Computed values

With optB86b-vdW, we obtain for Hf3Zr3As3P2N (space group Cm) (remark: doubtful: it includes the strain energy of another functional's geometry) an energy of mixing from HfZrAsP and HfZrAsN in the R3m structure of 42.94 meV/atom.